First-principles data

compound & space group & functional & result \\
\hline
Ga₂ZnIr₂Co₂Fe & No. 99 & HSE06 hybrid DFT & unit cell volume (Z = 1) 103.7 Å³ \\
CuKH₂ & No. 140 & GGA-PBE & volume of the unit cell (16 atoms) 264.8 Å³ \\
Pb₂SrSe₃ & No. 164 & SCAN+rVV10 & cell volume V (6 atoms) 177.6 Å³; volume per atom 29.60 Å³ \\
Zn₃SSeTe & No. 44 & PET-OMAD-S (machine-learned potential) & volume of the conventional unit cell 276.5 Å³; number of formula units Z 2 \\
Ni₂GeTe₅ & No. 6 & r²SCAN+rVV10 & cell volume V (Z = 1) 191.3 Å³; volume per atom 23.91 Å³ \\
SbCrO₃ & No. 161 & GGA-PBEsol & cell volume (hexagonal axes, Z = 6) 352.3 Å³ \\
Ga₄SeSTe₄ & No. 1 & vdW-DF-cx & unit cell volume 293.8 Å³; number of atoms in the cell 10 \\
CdGeTeO₆ & No. 149 & DFT-LDA & unit cell volume (9 atoms) 103.4 Å³ \\
Bi₂AgSbO₆ & No. 14 & r²SCAN+rVV10 & cell volume V 302.6 Å³; number of formula units Z 2; volume per atom 15.13 Å³ \\
Mo₃Ti & No. 129 & HSE06 hybrid DFT & cell volume (Z = 2) 124.0 Å³ \\
Nb₂Zr₂CN & No. 156 & GGA-PBEsol & volume of the unit cell (6 atoms) 88.74 Å³ \\
LaHgSbO & P4/nmm & HSE06 hybrid DFT & cell volume V 185.1 Å³; number of formula units Z 2 \\